Computed values

1. Mg₃La₃Pt₂Ag (space group P6̄2m, hexagonal): PET-OMat-S (machine-learned potential) cell volume (Z = 1) 220.4 Å³
2. Cu₂ScGaO₄ (space group P3̄m1, trigonal): rSCAN unit cell volume (Z = 1) 94.63 Å³
3. HfSnGe₃SiN₈ (space group Pm, monoclinic): PET-MAD-S 1.6 (machine-learned potential) volume of the conventional unit cell (Z = 1) 186.2 Å³, volume per atom 13.30 Å³
4. Ti6Ni17Ge4Si3 (space group Fmm2): r2SCAN unit cell volume 1435 Å³, number of formula units Z 4, volume per atom 11.96 Å³
5. V6Mo2Mn (space group C2/m): r2SCAN unit cell volume (18 atoms) 243.2 Å³
6. C6H4ClIO (space group P21/c): r2SCAN+rVV10 cell volume 700.4 Å³, number of formula units Z 4, volume per atom 13.47 Å³
7. KAuSn₃ (space group I4mm, tetragonal): PBE cell volume (10 atoms) 294.6 Å³
8. TaSnS₂Se₂ (space group P3m1, trigonal): r2SCAN+rVV10 unit-cell volume 134.7 Å³, number of formula units Z 1